[r2SCAN+rVV10] HgAs2 [P21/c]: unit cell volume = 634.3 Å³, number of formula units Z = 8
[DFT-LDA] langasite-type TaGa3Ca3Si2O14: unit cell volume (Z = 1) = 271.4 Å³, volume per atom = 11.80 Å³
[DFT (PBEsol)] TaW4MoN6 [P-6m2]: unit cell volume = 121.7 Å³, number of formula units Z = 1
[r2SCAN meta-GGA] Hf2C [P-3m1]: unit cell volume (3 atoms) = 49.21 Å³, volume per atom = 16.40 Å³
[r2SCAN meta-GGA] CrBiSe2 [R-3m]: unit cell volume (hexagonal axes, Z = 3) = 297.0 Å³
[DFT (PBEsol)] LiSbO2 [C2/c]: unit cell volume (16 atoms) = 198.8 Å³, volume per atom = 12.43 Å³
[r2SCAN+rVV10] BiZnBaSb [I4/mmm]: unit cell volume = 492.0 Å³, number of atoms in the cell = 16, volume per atom = 30.75 Å³
[DFT (PBEsol)] YLaLu2B16 [Pm]: unit cell volume = 200.6 Å³, number of atoms in the cell = 20